crystal & symmetry & system & method & electron effective mass [m_e] \\
\hline
RbPbP & P3m1 & - & r2SCAN+rVV10 & 0.20 \\
Na2BaSrB2O6 & Cm & -1% biaxial strain in the (100) plane & r²SCAN & 0.55 \\
monoclinic Tl$_{3}$La$_{2}$TmS$_{6}$ & C2/m, #12 & - & r2SCAN+rVV10 & 0.86 \\
Tm2MoO6 & C2/c & - & r²SCAN & 9.70 \\
wurtzite LiBr & P6$_{3}$mc, #186 & external pressure of 3 GPa & WC & 0.39 \\
triclinic ordered CsInAs$_{0.75}$P$_{0.25}$ & P1, #1 & - & LDA & 0.23 \\
rhombohedral PtPbF$_{6}$ & R$\bar{3}$, #148 & - & GGA-PBEsol & 1.10 \\
LuSc3C3 & Cc & - & HSE & 0.24 \\